First-principles data

| compound | space group | theory | formation enthalpy [eV per atom] |
|---|---|---|---|
| MoP2Se2 | P63/mmc | r²SCAN+D4 | -0.44 |
| LuNiCu4 | F-43m | DFT (r2SCAN) | -0.16 |
| NaBe2BO3F2 | R3 | DFT (r2SCAN) | -2.92 |
| Zn8BN | P3m1 | DFT (PBEsol) | -0.23 |